Calculated properties

We ran r2SCAN+rVV10 shifted to the HSE06 gap on C12H10Br2Se2 [P21] and found that its calculated absorption onset relative to the band gap is 0.05 eV, its optical absorption edge at 10 μm⁻¹ (direct transitions only) is 2.87 eV, its α at 589 nm (direct transitions only) is 0.00 per μm and its theoretical maximum power conversion efficiency of a 0.5 μm thick solar cell from direct absorption is 13.1 %.